Calculated properties

tetragonal LaVO4 [I41/amd] by r²SCAN => volume of the unit cell (24 atoms) 364.8 Å³
AgCu2LaBi2 [P-3m1] by MACE-MPA-0 (machine-learned potential) => volume of the unit cell 137.4 Å³, number of atoms in the cell 6
Ge8Se3Te5 [Cm] by GGA-PBEsol => volume of the unit cell 780.6 Å³, number of formula units Z 2, volume per atom 24.39 Å³
Cu2GeTeSe2 [Imm2] by r²SCAN => volume of the unit cell (12 atoms) 278.3 Å³
Ti2NiSn [Ama2] by GGA-PBE => volume of the unit cell (Z = 4) 265.8 Å³, volume per atom 16.61 Å³
BaLaF5 [P4/mmm] by r²SCAN => volume of the unit cell 108.9 Å³, number of formula units Z 1, volume per atom 15.55 Å³
Pt3Ir2Al [Cmmm] by HSE => volume of the unit cell (24 atoms) 347.5 Å³
Rb2PdC2 [P-3m1] by r2SCAN+rVV10 => volume of the unit cell 129.2 Å³, number of atoms in the cell 5
MgHfN2 [I-42d] by MACE-MPA-0 (machine-learned potential) => volume of the unit cell (Z = 4) 228.1 Å³
Al3BN2P2 [P3m1] by AM05 => volume of the unit cell (Z = 1) 104.5 Å³
Sc3OsC4 [Immm] by r²SCAN => volume of the unit cell (16 atoms) 184.5 Å³
RaSr3 [P63/mmc] by GGA-PBEsol => volume of the unit cell (8 atoms) 442.6 Å³
Y2CBr2 [R-3m] by HSE06+D3 => volume of the unit cell (hexagonal axes) 358.7 Å³, number of atoms in the cell 15, volume per atom 23.91 Å³
CdGaSbTe [I212121] by r2SCAN+rVV10 => volume of the unit cell 503.8 Å³, number of formula units Z 4
CsKAl6O4N4 [P-421m] by r2SCAN+rVV10 => volume of the unit cell 422.7 Å³, number of formula units Z 2
LuPt3B [P4mm] by r²SCAN => volume of the unit cell (Z = 1) 77.44 Å³, volume per atom 15.49 Å³
Tl3Se2F [C2/c] by r2SCAN+rVV10 => volume of the unit cell 613.0 Å³, number of formula units Z 4
MoWSi3C5 [Cm] by r²SCAN => volume of the unit cell 230.3 Å³, number of atoms in the cell 20
BiTeI [P3m1] by r2SCAN+rVV10 => volume of the unit cell 115.8 Å³, number of atoms in the cell 3
Au3TiTe4 [P-43m] by r2SCAN+rVV10 => volume of the unit cell 233.2 Å³, number of atoms in the cell 8
Ti2AlN [C2/m] by r²SCAN => volume of the unit cell (8 atoms) 105.4 Å³, volume per atom 13.18 Å³
KMn3O6 [C2/m] by r²SCAN => volume of the unit cell 268.5 Å³, number of atoms in the cell 20
TiO2 [P3121] by Buckingham (force field) => volume of the unit cell (9 atoms) 192.6 Å³
VNi5Zn2 [I4/mmm] by r²SCAN => volume of the unit cell (16 atoms) 179.2 Å³